Computed values

[r2SCAN] cubic HfIrSn (#216): Allen-Dynes logarithmic average frequency ωln calculated with the r2SCAN functional = 11.8 meV, London magnetic penetration depth of the defect-free crystal from r2SCAN = 64 nm, ξ0 (clean limit, r2SCAN) = 87 nm, Fermi-surface variation of the superconducting energy gap Δ calculated with r2SCAN = 8 %, electron–phonon coupling constant times mean square phonon energy in r2SCAN = 135 meV²